Calculated properties

Within r2SCAN, Y2Mo4Cu3C3 (C2/c) is found to have an Y 4d projected DOS at the Fermi level (states/eV per Y atom) of 0.48, a Mo 4d projected DOS at the Fermi level (states/eV per Mo atom) of 0.83, a Cu 3d projected DOS at the Fermi level (states/eV per Cu atom) of 0.14 and a C 2p projected DOS at the Fermi level (states/eV per C atom) of 0.11. Within r2SCAN, YZrIn6 (P4/mmm) is found to have an Y 4d projected DOS at the Fermi level (states/eV per Y atom) of 0.36, a Zr 4d projected DOS at the Fermi level (states/eV per Zr atom) of 0.64, an In 5s projected DOS at the Fermi level (states/eV per In atom) of 0.095 and an In 5p projected DOS at the Fermi level (states/eV per In atom) of 0.18. tetragonal CaSr (P4/nmm) was studied in r2SCAN, where its Sr 4d projected DOS at the Fermi level (states/eV per Sr atom) equals 0.76 and its Ca 3d projected DOS at the Fermi level (states/eV per Ca atom) equals 0.49. orthorhombic Ni9La2Si (Cmmm) was studied in r2SCAN, where its La 5d projected DOS at the Fermi level (states/eV per La atom) equals 0.30, its La 4f projected DOS at the Fermi level (states/eV per La atom) equals 0.047, its Ni 3d projected DOS at the Fermi level (states/eV per Ni atom) equals 0.70 and its Si 3p projected DOS at the Fermi level (states/eV per Si atom) equals 0.37. Within r2SCAN+rVV10, monoclinic PaPb2Rb2S6 (C2/m) is found to have a Pb 6s projected DOS at the Fermi level (states/eV per Pb atom) of 0.54, a Pb 6p projected DOS at the Fermi level (states/eV per Pb atom) of 0.026, a Pa 6d projected DOS at the Fermi level (states/eV per Pa atom) of 0.21, a Pa 5f projected DOS at the Fermi level (states/eV per Pa atom) of 0.63 and a S 3p projected DOS at the Fermi level (states/eV per S atom) of 0.54. tetragonal Pt5NbMg4 (P4/mmm) was studied in r2SCAN, where its Nb 4d projected DOS at the Fermi level (states/eV per Nb atom) equals 1.01 and its Pt 5d projected DOS at the Fermi level (states/eV per Pt atom) equals 0.21. tetragonal In4NbTi5 (P4/mmm) was studied in r2SCAN, where its Ti 3d projected DOS at the Fermi level (states/eV per Ti atom) equals 0.82, its Nb 4d projected DOS at the Fermi level (states/eV per Nb atom) equals 0.85, its In 5s projected DOS at the Fermi level (states/eV per In atom) equals 0.009 and its In 5p projected DOS at the Fermi level (states/eV per In atom) equals 0.17. La4SbP2O (Cmcm) was studied in r2SCAN+rVV10, where its La 5d projected DOS at the Fermi level (states/eV per La atom) equals 0.70, its La 4f projected DOS at the Fermi level (states/eV per La atom) equals 0.055, its Sb 5s projected DOS at the Fermi level (states/eV per Sb atom) equals 0.003, its Sb 5p projected DOS at the Fermi level (states/eV per Sb atom) equals 0.060, its P 3p projected DOS at the Fermi level (states/eV per P atom) equals 0.045 and its O 2p projected DOS at the Fermi level (states/eV per O atom) equals 0.058. Within r2SCAN+rVV10, In2SbTe (P4/mmm) is found to have an In 5s projected DOS at the Fermi level (states/eV per In atom) of 0.15, an In 5p projected DOS at the Fermi level (states/eV per In atom) of 0.14, a Sb 5s projected DOS at the Fermi level (states/eV per Sb atom) of 0.021, a Sb 5p projected DOS at the Fermi level (states/eV per Sb atom) of 0.40, a Te 5s projected DOS at the Fermi level (states/eV per Te atom) of 0.015 and a Te 5p projected DOS at the Fermi level (states/eV per Te atom) of 0.17. Within r2SCAN, PuPdGa (P63/mmc) is found to have a Pu 6d projected DOS at the Fermi level (states/eV per Pu atom) of 0.27, a Pu 5f projected DOS at the Fermi level (states/eV per Pu atom) of 0.84, a Pd 4d projected DOS at the Fermi level (states/eV per Pd atom) of 0.13, a Ga 4s projected DOS at the Fermi level (states/eV per Ga atom) of 0.032 and a Ga 4p projected DOS at the Fermi level (states/eV per Ga atom) of 0.33. Within r2SCAN+rVV10, Tl2ScPaTe4 (P2/m) is found to have a Te 5p projected DOS at the Fermi level (states/eV per Te atom) of 0.041. Within r2SCAN, trigonal Hf3CPN (P-3m1) is found to have a Hf 5d projected DOS at the Fermi level (states/eV per Hf atom) of 0.38, a C 2p projected DOS at the Fermi level (states/eV per C atom) of 0.043, a P 3p projected DOS at the Fermi level (states/eV per P atom) of 0.081 and a N 2p projected DOS at the Fermi level (states/eV per N atom) of 0.12. Within r2SCAN, monoclinic Ga2YLa2 (C2/m) is found to have a La 5d projected DOS at the Fermi level (states/eV per La atom) of 0.76, a La 4f projected DOS at the Fermi level (states/eV per La atom) of 0.066, an Y 4d projected DOS at the Fermi level (states/eV per Y atom) of 0.58, a Ga 4s projected DOS at the Fermi level (states/eV per Ga atom) of 0.023 and a Ga 4p projected DOS at the Fermi level (states/eV per Ga atom) of 0.38. Co9S8 (Fm-3m) was studied in r2SCAN, where its Co 3d projected DOS at the Fermi level (states/eV per Co atom) equals 0.44 and its S 3p projected DOS at the Fermi level (states/eV per S atom) equals 0.10. La8Ru2Zn (C2/m) was studied in r2SCAN, where its La 5d projected DOS at the Fermi level (states/eV per La atom) equals 1.00, its La 4f projected DOS at the Fermi level (states/eV per La atom) equals 0.084, its Ru 4d projected DOS at the Fermi level (states/eV per Ru atom) equals 0.27 and its Zn 3d projected DOS at the Fermi level (states/eV per Zn atom) equals 0.015. Within r2SCAN+rVV10, rhombohedral ZrPu3K4Se8 (R-3m) is found to have a Pu 6d projected DOS at the Fermi level (states/eV per Pu atom) of 0.27, a Pu 5f projected DOS at the Fermi level (states/eV per Pu atom) of 2.05, a Zr 4d projected DOS at the Fermi level (states/eV per Zr atom) of 1.15 and a Se 4p projected DOS at the Fermi level (states/eV per Se atom) of 0.045. Within r2SCAN, VW2B2 (P4/mbm) is found to have a V 3d projected DOS at the Fermi level (states/eV per V atom) of 1.01, a W 5d projected DOS at the Fermi level (states/eV per W atom) of 0.41 and a B 2p projected DOS at the Fermi level (states/eV per B atom) of 0.080. triclinic Fe13Ge2 (P-1) was studied in r2SCAN, where its Fe 3d projected DOS at the Fermi level (states/eV per Fe atom) equals 0.47, its Ge 4s projected DOS at the Fermi level (states/eV per Ge atom) equals 0.048 and its Ge 4p projected DOS at the Fermi level (states/eV per Ge atom) equals 0.22. tetragonal Al5Pd4Ir (P4/mmm) was studied in r2SCAN, where its Ir 5d projected DOS at the Fermi level (states/eV per Ir atom) equals 0.25, its Pd 4d projected DOS at the Fermi level (states/eV per Pd atom) equals 0.19 and its Al 3p projected DOS at the Fermi level (states/eV per Al atom) equals 0.24. tetragonal SnPt2LaSi (P4/nmm) was studied in r2SCAN, where its La 5d projected DOS at the Fermi level (states/eV per La atom) equals 0.77, its La 4f projected DOS at the Fermi level (states/eV per La atom) equals 0.10, its Pt 5d projected DOS at the Fermi level (states/eV per Pt atom) equals 0.34, its Sn 5s projected DOS at the Fermi level (states/eV per Sn atom) equals 0.085, its Sn 5p projected DOS at the Fermi level (states/eV per Sn atom) equals 0.29 and its Si 3p projected DOS at the Fermi level (states/eV per Si atom) equals 0.50. monoclinic Cu5Ge4 (C2) was studied in r2SCAN, where its Cu 3d projected DOS at the Fermi level (states/eV per Cu atom) equals 0.12, its Ge 4s projected DOS at the Fermi level (states/eV per Ge atom) equals 0.092 and its Ge 4p projected DOS at the Fermi level (states/eV per Ge atom) equals 0.42. Within r2SCAN, tetragonal Ga2Au2Y (I4/mmm) is found to have an Y 4d projected DOS at the Fermi level (states/eV per Y atom) of 0.66, an Au 5d projected DOS at the Fermi level (states/eV per Au atom) of 0.10, a Ga 4s projected DOS at the Fermi level (states/eV per Ga atom) of 0.042 and a Ga 4p projected DOS at the Fermi level (states/eV per Ga atom) of 0.46. monoclinic AgPd4Mn (C2/m) was studied in r2SCAN, where its Mn 3d projected DOS at the Fermi level (states/eV per Mn atom) equals 0.098, its Pd 4d projected DOS at the Fermi level (states/eV per Pd atom) equals 0.56 and its Ag 4d projected DOS at the Fermi level (states/eV per Ag atom) equals 0.045. cubic AlHfAu2 (Fm-3m) was studied in r2SCAN, where its Au 5d projected DOS at the Fermi level (states/eV per Au atom) equals 0.059, its Hf 5d projected DOS at the Fermi level (states/eV per Hf atom) equals 0.48 and its Al 3p projected DOS at the Fermi level (states/eV per Al atom) equals 0.21.